First-principles data

* Dy<sub>2</sub>HfS<sub>5</sub> (space group Pnma): r2SCAN meta-GGA ΔE(VB1–VB2) 0.12 eV
* SbAs<sub>3</sub>Se<sub>6</sub> (space group Pmc2<sub>1</sub>): r²SCAN+D3(BJ) orientationally averaged effective hole mass (harmonic average) 0.616 m0, energy relative to the composition-weighted average of Sb<sub>2</sub>Se<sub>3</sub> and As<sub>2</sub>Se<sub>3</sub> in their Pnma forms 9.469 meV per atom
* NiIr2O5 (space group Pmn21): r²SCAN+U magnetization M 0.00 Bohr magnetons per atom
* SnVS<sub>3</sub> (space group Pnma): r²SCAN+rVV10 bulk modulus 40 GPa
* In<sub>2</sub>Bi (space group Fmmm): r²SCAN+rVV10 ρλ figure of merit along the worst transport axis 13.5 ×10⁻¹⁶ Ω m²
* V<sub>13</sub>W<sub>3</sub> (space group Amm2): r2SCAN meta-GGA L* value 79, CIE a* -2, CIELAB b* 1, C*<sub>ab</sub> 2
* VFe4 (space group I4/m): r2SCAN meta-GGA V 3d PDOS at E<sub>F</sub> (states/eV/V atom) 0.52, Fe 3d PDOS at E<sub>F</sub> (states/eV/Fe atom) 0.28
* V<sub>16</sub>NSe<sub>15</sub> (space group Cm): r2SCAN meta-GGA volume per atom 17.8 Å³ per atom
* Ac<sub>4</sub>SbBr<sub>5</sub> (space group C2/m): r²SCAN+rVV10 calculated E<sub>g</sub> 0.00 eV
* RhGeSe (space group P21): r2SCAN meta-GGA E_above_hull 60 meV per atom, cohesive energy per atom 4.47 eV/atom, calculated density 7.88 g/cc
* LaFeCuAl5 (space group Imm2): r2SCAN meta-GGA C<sub>11</sub> 179 GPa, C<sub>12</sub> 58.0 GPa, C<sub>13</sub> 34.8 GPa, C<sub>22</sub> 183 GPa, C<sub>23</sub> 57.3 GPa, C<sub>33</sub> 165 GPa
* Ba<sub>8</sub>Rh<sub>3</sub>S (space group R-3m): r²SCAN+rVV10 E<sub>form</sub> -0.53 eV/atom
* ZnWO<sub>4</sub> (space group P2<sub>1</sub>/c): r²SCAN + spin-orbit coupling (remark: The undoped crystal's own electrons and holes change the coefficient by 10 μV/K or more up to 10¹⁸ per cm³ at 900 K, and the second set's often at heavier doping and lower temperature too. Those values hang on the gap, and on giving electrons and holes the same relaxation time. r2SCAN usually makes a gap too narrow. HSE06 gives these bands a gap of 2.03 eV) undoped conductivity σ divided by scattering time τ at 600 K 0.00014 ×10¹⁸ per Ω m s, undoped conductivity σ divided by scattering time τ at 900 K 0.0091 ×10¹⁸ per Ω m s
* vertical MoTeS/CdI<sub>2</sub> heterostructure of monolayers: r²SCAN+rVV10 with HSE06 band edges (remark: this method failed a lab check: barrier for holes) VBO (CdI<sub>2</sub> relative to MoTeS) -0.452 eV
* ScTiCu<sub>4</sub>GaAl (space group P4/mmm): r2SCAN meta-GGA ρλ figure of merit along the worst transport axis 17.5 ×10⁻¹⁶ Ω m²
* In<sub>5</sub>Cl<sub>4</sub>F<sub>3</sub> (space group C2/m): r²SCAN+rVV10 nearest-neighbour In–F distance 2.11 Å, nearest-neighbour In–Cl distance 2.43 Å
* Ni<sub>2</sub>IrSe<sub>6</sub> (space group C2/m): r²SCAN+rVV10 electronic density of states at the Fermi level N(E<sub>F</sub>) 0.25 per eV per atom
* PrNiZn (space group P-62m): r2SCAN meta-GGA (remark: metallic, and in good metals electrons carry most of the heat) Pugh's ratio B/G 2.86, longitudinal speed of sound 3.96 km/s, transverse sound velocity 1.93 km/s, Debye velocity 2.17 km/s, Debye temperature 241 K, minimum lattice thermal conductivity 0.61 W/(m K)
* ScZr<sub>2</sub>Cu<sub>4</sub>Si<sub>4</sub> (space group Immm): r2SCAN meta-GGA optical absorption per unit volume of a small spherical particle in water between 400 and 700 nm 11 μm²/μm³, optical absorption per unit volume of a small spherical particle in water between 700 and 1350 nm 4.7 μm²/μm³
* Y<sub>6</sub>ThSe<sub>8</sub> (space group Fm-3m): r2SCAN meta-GGA magnetization M 0.00 Bohr magnetons per atom
* B$_2$CuY$_2$ (space group Cmmm, #65): r2SCAN meta-GGA calculated E<sub>g</sub> 0.00 eV
* C<sub>5</sub>H<sub>7</sub>N<sub>3</sub>O<sub>2</sub>S (space group P2<sub>1</sub>/c): r²SCAN+rVV10 ΔE(VB1–VB2) 0.00 eV
* MgBeSn<sub>2</sub>As<sub>4</sub> (space group I-4), calculated at 600 K: r²SCAN+rVV10 κ<sub>L</sub>,a 7.3 W/(m K), κ<sub>lat</sub> (b axis) 7.3 W/(m K), c-axis lattice thermal conductivity 6.6 W/(m K)
* Ca<sub>2</sub>CuZn<sub>2</sub>P<sub>3</sub> (space group P6<sub>3</sub>/mmc), Li replacing Ca (Li<sub>Ca</sub>), in the growth limit that most favours this defect: r²SCAN with HSE06 band edges E<sub>f</sub>(q = 0, E<sub>F</sub> = E<sub>VBM</sub>) 0.25 eV, E<sub>f</sub>(q = -1, E<sub>F</sub> = E<sub>VBM</sub>) 0.26 eV